DFT results

Ag1 Al3 Ga2 (space group C2/m) / DFT-r2SCAN / electric field gradient Vzz at Ag -3.39 ×10²¹ V/m² / ηQ(Ag) 0.14
C30H22Co2N4O10 (space group P-1) / r2SCAN+rVV10 shifted to the HSE06 gap / index of refraction at 32° to the a-axis for a wavelength of 589 nm 1.66 / n(589 nm) at 29° from c 1.90 / principal refractive index at 589 nm (15° from b) 1.97
F5 Sr1 W1 (space group C2/c) / r2SCAN+U / average spin moment per W atom including induced moments 3 Bohr magnetons
B1 Ni3 O5 (space group Pbam) / r2SCAN+U / magnetization M 0.33 μB per atom
gallium orthotantalate (GaTaO4) (space group Pbcn) / DFT-r2SCAN / electric field gradient Vzz at Ga -1.96 ×10²¹ V/m² / ηQ(Ga) 0.73 / magnitude of e²qQ/h at the Ga site 8.09 MHz / highest zero-field quadrupole resonance frequency of the Ga nuclei 4.39 MHz / electric field gradient Vzz at Ta -8.67 ×10²¹ V/m² / ηQ(Ta) 0.58
Hf3 N4 Ti1 (space group R-3m) / DFT-r2SCAN / DOS at the Fermi level 0.32 per eV per atom
La2CuGaAl6 (space group P4mm) / LAK (remark: doubtful) / D(E) averaged from about 0.2 eV below to about 0.2 eV above EF 0.351 states/eV per atom
As2 Mn1 Zr6 (space group P-62m) / DFT-r2SCAN / calculated band-gap energy 0.00 eV
B1 Se6 Y3 (space group Cmc2_1) / DFT-HSE06 / calculated band-gap energy 2.36 eV
Co2 Pd1 Ti1 (space group P4/mmm) / DFT-r2SCAN / interband part of Im ε(ω) at a photon energy of 0.5 eV 23 / interband part of Im ε(ω) at a photon energy of 0.75 eV 21 / interband part of Im ε(ω) at a photon energy of 1 eV 18 / interband part of Im ε(ω) at a photon energy of 1.25 eV 26 / interband part of Im ε(ω) at a photon energy of 1.5 eV 35 / interband part of Im ε(ω) at a photon energy of 2 eV 42
C18H15FN2O2 (space group P-1) / DFT-HSE06 / calculated smallest direct band-gap energy Eg,dir 3.93 eV / bandgap calculated with spin–orbit coupling (SOC) 3.84 eV
Rb2 Sc1 Tb1 Te4 (space group P2/m), Sc vacancy, in the growth that favours it most / r2SCAN+rVV10 with HSE06 band edges (remark: further charges may be stable) / formation energy (EF = Eg/2) 1.78 eV
Cd1 Ge2 P4 Zn1 (space group I-4), P vacancy, in the growth that favours it most / r2SCAN with HSE06 band edges / energy of formation for net charge -3 with the electron chemical potential at the VBM 6.48 eV
LaPt2ZnSi (space group P4/nmm), (112) surface, ending in Si over Pt / DFT-r2SCAN / vacuum work function 3.74 eV
RhPtSn4 (space group P4/mmm) / DFT-r2SCAN / mean atomic volume 21.9 Å^3/atom
niobium monoarsenide (NbAs) (space group I4_1md), at 300 K / DFT-r2SCAN / median mean free path of heat-carrying phonons 66 nm / median vg of heat-carrying phonons 2.9 km/s / median relaxation time τ of the heat carriers 25 ps
Ba2 Sb2 Zn1 (space group Cmc2_1) / r2SCAN+rVV10 / elastic stiffness C44 15.2 GPa / elastic stiffness C55 25.7 GPa / elastic stiffness C66 28.7 GPa
Ba1 Ge6 (space group Cmcm) / DFT-r2SCAN / reflectivity at 450 nm 58 % / reflectivity at 550 nm 54 % / reflectivity at 633 nm 53 % / reflectivity at 650 nm 53 %
Pt2 Ru1 Sc4 (space group R-3m) / DFT-r2SCAN / interband part of Im ε(ω) at a photon energy of 3 eV 9.1 / interband part of Im ε(ω) at a photon energy of 5 eV 9.7
AgMnI4 (space group I-4) / DFT-HSE06 / calculated band-gap energy 0.00 eV
Cd1 Mg1 S1 Te1 (space group R3m) / strained cells' stresses (r2SCAN+rVV10) / longitudinal (P-wave) modulus fed into AMSET 68 GPa
Ni1 P4 Si3 (space group I-42m), conduction electrons / HSE06 with spin–orbit coupling / thermopower S with 1e+18 carriers/cm³ at 300 K -558 uV/K / thermopower S with 1e+19 carriers/cm³ at 300 K -361 uV/K / thermopower S with 1e+20 carriers/cm³ at 300 K -173 uV/K / thermopower S with 1e+21 carriers/cm³ at 300 K -46 uV/K
Ga2 Se2 Te1 (space group I4_1md) / G0W0 from r2SCAN / calculated G0W0 band gap 2.99 eV
Ba1 Cs4 O18 V6 (space group R3c) / DFT-r2SCAN / average Bader charge of Cs 0.90 e / average Bader charge of Ba 1.69 e / average Bader charge of V 2.24 e / average Bader charge of O -1.04 e